First-principles data

[PBEsol] monoclinic Fe2Pt3Pd7 [C2/m, No. 12]: unit-cell volume (Z = 2) = 342.7 Å³
[PBEsol] tetragonal TaCu3 [P4/mmm, No. 123]: volume of the unit cell = 51.90 Å³, number of atoms in the cell = 4
[r2SCAN] tetragonal Lu(BF4)F2 [P-4m2, No. 115]: conventional cell volume (Z = 1) = 114.3 Å³
[LDA] tetragonal RbNaPb2F6 [P4/mmm, No. 123]: unit cell volume (10 atoms) = 189.3 Å³, volume per atom = 18.93 Å³
[r2SCAN] orthorhombic Hf2CuSi3 [Pmmn, No. 59]: unit cell volume (36 atoms) = 560.2 Å³
[WC] cubic Ba3MgO [Pm-3m, No. 221]: unit-cell volume (5 atoms) = 168.2 Å³
[r2SCAN] orthorhombic PtSn4 [Ccce, No. 68]: unit cell volume (Z = 4) = 478.2 Å³
[CHGNet 0.3.0 (machine-learned potential)] cubic CoV [Pm-3m, No. 221]: cell volume (Z = 1) = 24.35 Å³, volume per atom = 12.17 Å³
[r2SCAN] L12 Zr3Al: conventional cell volume (Z = 1) = 83.84 Å³
[SevenNet-l3i5 (machine-learned potential)] orthorhombic W3Ni2Al4 [C222, No. 21]: volume of the conventional unit cell = 259.1 Å³, number of formula units Z = 2, volume per atom = 14.40 Å³
[SevenNet-0 (machine-learned potential)] monoclinic ZnIn2O2Se2 [C2, No. 5]: unit-cell volume (Z = 2) = 320.2 Å³
[SevenNet-0 (machine-learned potential)] cubic LiCu [Pm-3m, No. 221]: unit cell volume = 25.23 Å³, number of formula units Z = 1, volume per atom = 12.61 Å³